{"compound": "Hg3In2Se6", "space_group": "R3", "method": "r²SCAN+rVV10", "density-of-states mass of the electrons [mₑ]": 0.08, "electron mass in the lightest direction [mₑ]": 0.09, "electron mass in the heaviest direction [mₑ]": 0.09, "electrons' distance to the next band at their edge [eV]": 1.46, "density-of-states mass of the holes [mₑ]": 1.68, "hole mass in the lightest direction [mₑ]": 0.96}
{"compound": "trigonal Mo₂BTeSe₄", "space_group": "P3m1, trigonal", "method": "r²SCAN+D4", "density-of-states mass of the electrons [mₑ]": 1.51, "electrons' least distance to the next band, among the states near their edge [eV]": 0.04, "electron mass in the lightest direction [mₑ]": 0.53, "electrons' distance to the next band at their edge [eV]": 0.04, "density-of-states mass of the holes [mₑ]": 0.99, "holes' least distance to the next band, among the states near their edge [eV]": 0.10}
{"compound": "tetragonal BaMn₂Bi₂", "space_group": "I4/mmm, tetragonal", "method": "DFT-r2SCAN", "density-of-states mass of the electrons [mₑ]": 0.84, "electron mass in the lightest direction [mₑ]": 0.35, "electron mass in the heaviest direction [mₑ]": 0.75, "electrons' distance to the next band at their edge [eV]": 0.22, "density-of-states mass of the holes [mₑ]": 1.72, "hole mass in the lightest direction [mₑ]": 0.25}
{"compound": "rhombohedral TlGaO₂", "space_group": "R32, rhombohedral", "method": "DFT-r2SCAN", "density-of-states mass of the electrons [mₑ]": 3.78, "electron mass in the lightest direction [mₑ]": 0.45, "electron mass in the heaviest direction [mₑ]": 4.10, "electrons' distance to the next band at their edge [eV]": 1.91, "density-of-states mass of the holes [mₑ]": 1.92, "hole mass in the lightest direction [mₑ]": 0.70}
{"compound": "MgSn(BO3)2", "space_group": "R-3", "method": "DFT-r2SCAN", "density-of-states mass of the electrons [mₑ]": 0.75, "electron mass in the lightest direction [mₑ]": 0.58, "electron mass in the heaviest direction [mₑ]": 1.39, "electrons' distance to the next band at their edge [eV]": 2.77, "density-of-states mass of the holes [mₑ]": 12.60, "hole mass in the lightest direction [mₑ]": 2.52}